Simulation summary

Cs4HoY3Se8 (space group R-3m, #166) / r2SCAN+rVV10 / electron effective mass for density of states calculations 1.1 m₀ / effective density of states for electrons at T = 300 K 2.9e+19 cm^-3 / energy of the next conduction band above the lowest one 0.00 eV / hole eff. mass 0.75 m₀ / hole density-of-states effective mass 1.5 m₀ / effective valence band density of states (300 K) 4.8e+19 cm^-3